At the r²SCAN level, CaY₂Te₄ [P2/m, no. 10] shows a unit-cell volume of 244.2 Å³, a number of atoms in the cell of 7 and a volume per atom of 34.89 Å³.
At the HSE06+D3 level, ZnInAsTe [R3m, no. 160] shows a unit-cell volume (hexagonal axes, Z = 3) of 329.6 Å³ and a volume per atom of 27.47 Å³.
According to PBE, In₂Al₂PSb₃ [R3m, no. 160] has a unit-cell volume (hexagonal axes) of 740.3 Å³ and a number of formula units Z of 3.
At the r²SCAN+D4 level, AsSe₂ [C2/m, no. 12] shows a unit-cell volume of 289.0 Å³, a number of formula units Z of 4 and a volume per atom of 24.08 Å³.
At the r²SCAN level, PrAu5Zn [P42/mmc] shows a unit-cell volume of 271.5 Å³ and a number of formula units Z of 2.
At the PBEsol level, LaIn₂ [Imma, no. 74] shows a unit-cell volume of 327.4 Å³ and a number of formula units Z of 4.
At the PBE level, ZnSnO3 [R3c] shows a unit-cell volume (hexagonal axes) of 352.6 Å³ and a number of formula units Z of 6.
At the LDA level, Janus SnSSe shows a unit-cell volume of 68.98 Å³, a number of atoms in the cell of 3 and a volume per atom of 22.99 Å³.
At the SevenNet-l3i5 (machine-learned potential) level, Ba2ZrHfO6 [P4/mmm] shows a unit-cell volume of 151.3 Å³ and a number of formula units Z of 1.
According to r²SCAN, CuSnZn2O4 [Pmm2] has a unit-cell volume of 111.4 Å³ and a number of atoms in the cell of 8.
At the PET-OMat-S (machine-learned potential) level, NbSn [P2₁3, no. 198] shows a unit-cell volume (Z = 4) of 164.3 Å³ and a volume per atom of 20.53 Å³.
At the PBEsol level, CrRe₂MoO₁₂ [P4mm, no. 99] shows a unit-cell volume of 209.2 Å³ and a number of formula units Z of 1.
At the r²SCAN-L level, Ca2Pt2Ga [C2/m] shows a unit-cell volume of 212.8 Å³ and a number of formula units Z of 2.
At the PBEsol level, Hg₂Zn₂STe₃ [Pm, no. 6] shows a unit-cell volume of 230.6 Å³ and a number of formula units Z of 1.
At the r²SCAN+rVV10 level, PbSn₂Br₆ [R-3m, no. 166] shows a unit-cell volume (hexagonal axes, Z = 3) of 923.9 Å³ and a volume per atom of 34.22 Å³.
According to r²SCAN, BeHg₃STe₃ [R3m, no. 160] has a unit-cell volume (hexagonal axes) of 715.9 Å³ and a number of atoms in the cell of 24.